formula  space group  theory  mass density [g cm⁻³]  E<sub>compound</sub> − E<sub>competing</sub> phases [meV per atom]  cohesive energy [eV atom⁻¹]
orthorhombic ordered Sn<sub>0.5</sub>Ge<sub>0.5</sub>O<sub>2</sub>  Cmmm, no. 65  r2SCAN meta-GGA  6.60  49  4.84